When interstitial H in Cs2PdCl4 [P4/mmm] is calculated with r2SCAN+rVV10, against HSE06's band edges, the distance of the deepest charge transition level from the closer band edge is 1.60 eV, the depth of the hydrogen interstitial donor level below the conduction band edge is 1.60 eV and the acceptor energy level E_A measured from the top of the valence band is 2.79 eV.
We ran r2SCAN, against HSE06's band edges on P(S) in RbNbO9S2 [Pnma] and found that its distance of the deepest charge transition level from the closer band edge is 1.41 eV, its acceptor energy level E_A measured from the top of the valence band is 1.41 eV and its classical capture barrier height in the configuration coordinate diagram is 0.66 eV.
We ran r2SCAN+rVV10, against HSE06's band edges on Te(I) in LaBaI5 [P21/m] and found that its distance of the deepest charge transition level from the closer band edge is 1.06 eV, its position of the defect's donor level below E_CBM is 2.25 eV and its dopant acceptor level above the VBM is 1.06 eV.
When H(i) in PdK2As2 [Cmcm] is calculated with r2SCAN+rVV10, against HSE06's band edges, the distance of the deepest charge transition level from the closer band edge is 0.69 eV, the position of the defect's donor level below E_CBM is 1.08 eV and the H_i acceptor level above the VBM is 0.85 eV.